DFT results

Within r²SCAN, monoclinic V2CoRhGe2 [Pm, no. 6] is found to have a conventional cell volume (24 atoms) of 354.5 Å³. trigonal MoTiS4 [P-3m1, no. 164] was studied in PBE+D3(BJ), where its conventional cell volume (Z = 2) equals 212.8 Å³ and its volume per atom equals 17.74 Å³. perovskite LuCrO3 was studied in PET-OMat-S+D3(BJ) (machine-learned potential) (remark: not the ground state), where its conventional cell volume (20 atoms) equals 215.0 Å³. Within r²SCAN, triclinic Y4Cu7O16 [P-1, no. 2] is found to have a conventional cell volume of 599.4 Å³ and a number of atoms in the cell of 54. monoclinic Pt3Ag2Cu2 [C2/m, no. 12] was studied in PET-OMAD-S (machine-learned potential), where its conventional cell volume (Z = 2) equals 202.1 Å³. monoclinic La2CoNi [P21/m, no. 11] was studied in r²SCAN, where its conventional cell volume equals 190.0 Å³ and its number of atoms in the cell equals 8. triclinic FeMo2Te4 [P1, no. 1] was studied in r2SCAN+rVV10, where its conventional cell volume (14 atoms) equals 349.2 Å³. Within SevenNet-0 (machine-learned potential), orthorhombic SrCl2 [Pnnm, no. 58] (remark: doubtful) is found to have a conventional cell volume of 206.4 Å³, a number of formula units Z of 2 and a volume per atom of 34.40 Å³. Within r²SCAN, tetragonal MnAg2Au5 [I4/mmm, no. 139] is found to have a conventional cell volume (Z = 2) of 274.9 Å³ and a volume per atom of 17.18 Å³. Within PET-MAD-S 1.6 (machine-learned potential), Zn2HgSTe2 [P3m1] is found to have a conventional cell volume of 166.1 Å³ and a number of formula units Z of 1. Within r²SCAN, orthorhombic CuTiRuO6 [Pna21, no. 33] is found to have a conventional cell volume (36 atoms) of 365.0 Å³ and a volume per atom of 10.14 Å³. TiTaRu2 [P4/mmm] was studied in SCAN, where its conventional cell volume (Z = 1) equals 59.03 Å³. Within GGA-PBEsol, cubic Nb4Rh4SbAs3 [P-43m, no. 215] is found to have a conventional cell volume (12 atoms) of 213.9 Å³ and a volume per atom of 17.83 Å³. Nb4Rh4Ga2BiSb [I-4] was studied in B3LYP, where its conventional cell volume equals 465.0 Å³, its number of formula units Z equals 2 and its volume per atom equals 19.37 Å³. RaSnF6 [R-3] was studied in PET-MAD-S 1.6 (machine-learned potential), where its conventional cell volume (hexagonal axes) equals 369.3 Å³ and its number of formula units Z equals 3. rhombohedral KYF2I2 [R3m, no. 160] was studied in PBE+D3(BJ), where its conventional cell volume (hexagonal axes, Z = 3) equals 488.9 Å³ and its volume per atom equals 27.16 Å³. Within r²SCAN, Ni4Ir [I4/m] is found to have a conventional cell volume of 114.1 Å³ and a number of atoms in the cell of 10. tetragonal DyCu2Si2 [P4/nmm, no. 129] was studied in r²SCAN, where its conventional cell volume (Z = 2) equals 154.9 Å³ and its volume per atom equals 15.49 Å³. Within vdW-DF-cx, TiZrGe [Cmcm] is found to have a conventional cell volume of 217.5 Å³ and a number of formula units Z of 4. tetragonal CaRu2P2 [I4/mmm, no. 139] was studied in GGA-PBEsol, where its conventional cell volume equals 156.5 Å³, its number of atoms in the cell equals 10 and its volume per atom equals 15.65 Å³. Within HSE, tetragonal AgPN2 [I-42d, no. 122] is found to have a conventional cell volume of 176.0 Å³, a number of formula units Z of 4 and a volume per atom of 11.00 Å³. Within r2SCAN+rVV10, alpha-cristobalite SiO2 [P41212] is found to have a conventional cell volume of 161.8 Å³ and a number of formula units Z of 4. Within HSE, SnMg5Se4Te2 [P3m1] is found to have a conventional cell volume (12 atoms) of 364.5 Å³. Hf2CS MAX phase was studied in r2SCAN+rVV10, where its conventional cell volume (Z = 2) equals 117.9 Å³.